Calculated properties

Compound, Method, net magnetic moment (non-collinear calculation) [μB per formula unit]
NiAs-type iron monoantimonide, "r2SCAN, by a search for non-collinear orders", 0.00